Computed values

Q: What does DFT (r2SCAN) give for Co4ZrSc (F-43m)?
A: The energy above hull is 14 meV/atom, the cohesive energy is 5.02 eV/atom, the states at Fermi level is 0.82 per eV per atom, the unenhanced Sommerfeld coefficient is 11.58 mJ/(mol K²) and the density is 7.50 g/cm³.

Q: What does r²SCAN+rVV10 give for ZnBi2O4 (C2/m)?
A: The vibrational entropy (50 K) is 28.7 J/(mol K), the vibrational entropy (100 K) is 70.0 J/(mol K), the vibrational entropy (200 K) is 140.0 J/(mol K), the vibrational entropy (298 K) is 195.3 J/(mol K), the vibrational entropy (600 K) is 306.6 J/(mol K) and the vibrational entropy (1000 K) is 392.7 J/(mol K).

Task: estimate the DFT (r2SCAN) result for In2CoMg (Cmcm).
Answer: energy above hull 85 meV/atom, cohesive energy 2.80 eV/atom, states at Fermi level 0.29 per eV per atom, unenhanced Sommerfeld coefficient 2.76 mJ/(mol K²) and density 6.80 g/cm³

Task: estimate the DFT (r2SCAN) result for Zn4Sr3Si4 (Immm).
Answer: energy above hull 9 meV/atom, cohesive energy 3.16 eV/atom, states at Fermi level 0.29 per eV per atom, unenhanced Sommerfeld coefficient 7.5 mJ/(mol K²) and density 4.48 g/cm³

Q: What does DFT (r2SCAN) give for co-substituted Au5Sn (Ni on 4/20 Au sites, Zn on 2/4 Sn sites)?
A: The volume change on forming from the elements is -2.65 %, the heat of formation is -0.0267 eV/atom and the energy above competing phases is 0.079 eV/atom.

Q: What does PBEsol+DMFT give for TiFe4Zn (F-43m) (-0.8% biaxial strain in the (110) plane)?
A: The electronic heat capacity coefficient γ is 68.70 mJ/(mol K²).

Task: estimate the r²SCAN+U result for Ni2LiP3O10 (P21/m).
Answer: vibrational entropy (50 K) 10 J/(mol K), vibrational entropy (100 K) 50 J/(mol K), vibrational entropy (200 K) 150 J/(mol K), vibrational entropy (298 K) 240 J/(mol K), vibrational entropy (600 K) 453 J/(mol K) and vibrational entropy (1000 K) 638 J/(mol K)

Q: What does PBEsol+DMFT give for Ru3Cu2Ag (P3m1) (on the lattice of Ru3Ir2Ag)?
A: The electronic heat capacity coefficient γ is 22.134 mJ/(mol K²).

Q: What does r²SCAN, harmonic, at constant volume give for NbHf2LaC2N2 (R-3m)?
A: The harmonic heat capacity at 298 K by r2SCAN is 156.8 J/(mol K).

Q: What does r²SCAN, harmonic, at constant volume give for PbTi2O6 (Pbcn)?
A: The harmonic heat capacity at 298 K by r2SCAN is 171.0 J/(mol K).

Task: estimate the DFT (r2SCAN) result for Sc2Ru5InB2 (P4/mbm).
Answer: energy above hull 28 meV/atom, cohesive energy 5.93 eV/atom, states at Fermi level 0.78 per eV per atom, unenhanced Sommerfeld coefficient 18.4 mJ/(mol K²) and density 8.80 g/cm³

Task: estimate the DFT (r2SCAN) result for BaIrGa3 (Imma).
Answer: energy above hull 0.0 meV/atom, cohesive energy 4.13 eV/atom, states at Fermi level 0.27 per eV per atom, unenhanced Sommerfeld coefficient 3.15 mJ/(mol K²), density 8.06 g/cm³ and formation energy with spin-orbit coupling -0.589 eV/atom

Q: What does PBEsol+DMFT give for InMo3 (Pm-3n)?
A: The electronic heat capacity coefficient γ is 5.788 mJ/(mol K²).

Task: estimate the DFT (r2SCAN) result for Hf6ScN8 (Fm-3m).
Answer: energy above hull 28 meV/atom, cohesive energy 7.29 eV/atom, states at Fermi level 0.12 per eV per atom, unenhanced Sommerfeld coefficient 4.2 mJ/(mol K²), density 11.3 g/cm³ and formation energy with spin-orbit coupling -1.921 eV/atom

Q: What does PBEsol+DMFT give for Co6BaAs2 (P4/mmm) (+0.8% biaxial strain parallel to (001))?
A: The electronic heat capacity coefficient γ is 133.02 mJ/(mol K²).

Q: What does DFT (r2SCAN) give for ZnPd9Fe2 (P4/mmm)?
A: The energy above hull is 23 meV/atom, the cohesive energy is 4.19 eV/atom, the states at Fermi level is 0.70 per eV per atom, the unenhanced Sommerfeld coefficient is 19.7 mJ/(mol K²) and the density is 10.89 g/cm³.

Task: estimate the r²SCAN+rVV10 result for amorphous (Al2O3)0.361(SiO2)0.639 (remark: a learned potential made the glass).
Answer: vibrational entropy at 300 K 1.67 k_B per atom and zero-point energy 97.7 meV/atom

Q: What does r²SCAN+rVV10 give for CuSe6F2 (P-1)?
A: The isochoric heat capacity (50 K) is 88.2 J/(mol K), the isochoric heat capacity (100 K) is 149.4 J/(mol K), the isochoric heat capacity (200 K) is 194.4 J/(mol K), the isochoric heat capacity (298 K) is 208.8 J/(mol K), the isochoric heat capacity (600 K) is 220.5 J/(mol K) and the isochoric heat capacity (1000 K) is 223.2 J/(mol K).

Q: What does DFT (r2SCAN) give for Ga4AgRh5 (P4/mmm)?
A: The energy above hull is 2 meV/atom, the cohesive energy is 4.72 eV/atom, the states at Fermi level is 0.27 per eV per atom, the unenhanced Sommerfeld coefficient is 6.5 mJ/(mol K²) and the density is 10.72 g/cm³.

Task: estimate the PBEsol+DMFT result for WTiZr (Imma).
Answer: electronic heat capacity coefficient γ 9.159 mJ/(mol K²)

Q: What does PBEsol+DMFT give for SnNi2Sb (R-3m) (lattice parameters set to Au2SnSb values)?
A: The electronic heat capacity coefficient γ is 8.784 mJ/(mol K²).

Q: What does DFT (r2SCAN) give for Mn2NiPt8 (C2/m)?
A: The energy above hull is 78 meV/atom, the cohesive energy is 5.47 eV/atom, the states at Fermi level is 0.80 per eV per atom, the unenhanced Sommerfeld coefficient is 20.7 mJ/(mol K²), the density is 17.68 g/cm³ and the formation energy with spin-orbit coupling is -0.313 eV/atom.

Task: estimate the r²SCAN+rVV10 result for glassy In0.45Sn0.4W0.15O1.925 (remark: a learned potential made the glass).
Answer: vibrational entropy at 300 K 2.53 k_B per atom and zero-point energy 67.0 meV/atom

Task: estimate the PBEsol+DMFT result for TiNb2Cd (P42/mmc).
Answer: electronic heat capacity coefficient γ 16.908 mJ/(mol K²)